Calculated properties

Formula & Symmetry & System & Functional & Result \\
\hline
LiMg$_{4}$Pd$_{4}$GeSb$_{3}$ & R3m & wavelength: 633, thickness: 10 & DFT-PBEsol & minimum plasma frequency over polarization directions 4.81 eV; second-highest principal plasma energy divided by the highest 0.99; transparency bandwidth above the lowest plasmon energy 0.00 eV; reflectivity R(λ = 633 nm) 12 %; plasmonic quality factor −ε$_{1}$/ε$_{2}$ at 633 nm 0.00; lightness L* 57 \\
Ca$_{2}$LaAgCu$_{2}$O$_{6}$ & P4/mmm & - & DFT-r2SCAN & minimum plasma frequency over polarization directions 0.13 eV; second-highest principal plasma energy divided by the highest 1; solar absorptance of a flat surface 55 %; daylight transmittance at a film thickness of 10 nm 89 %; plasmonic quality factor −ε$_{1}$/ε$_{2}$ at 633 nm 0.00; reflectivity R(λ = 633 nm) 30 % \\
Ba$_{2}$SrLaZr$_{2}$Ti$_{2}$N$_{8}$ & P4mm & - & r2SCAN+rVV10 & minimum plasma frequency over polarization directions 2.09 eV; second-highest principal plasma energy divided by the highest 1; solar absorptance of a flat surface 75 %; daylight transmittance at a film thickness of 10 nm 76 %; plasmonic quality factor −ε$_{1}$/ε$_{2}$ at 1550 nm 2.00; reflectivity R(λ = 1550 nm) 55 % \\
Ca$_{4}$ZrN$_{3}$ & P2$_{1}$/m & wavelength: 633, thickness: 10 & DFT-r2SCAN & minimum plasma frequency over polarization directions 0.43 eV; second-highest principal plasma energy divided by the highest 0.48; reflectivity R(λ = 633 nm) 21 %; plasmonic quality factor −ε$_{1}$/ε$_{2}$ at 633 nm 0.00; lightness L* 53; colour coordinate a* 1 \\